We ran rVV10 on MnSeTe (space group P3m1) and found that its cell volume (Z = 1) is 71.63 Å³ and its volume per atom is 23.88 Å³.
We ran r²SCAN on Zn$_{3}$H$_{2}$Cl$_{4}$ (space group Fdd2) and found that its cell volume (Z = 8) is 1775 Å³ and its volume per atom is 24.65 Å³.
We ran r²SCAN on PdAsO$_{4}$ (space group Pnc2) and found that its cell volume is 120.8 Å³ and its number of formula units Z is 2.
We ran HISS on In$_{4}$Ga$_{2}$P$_{3}$Bi$_{3}$ (space group Pmm2) and found that its cell volume is 345.9 Å³ and its number of atoms in the cell is 12.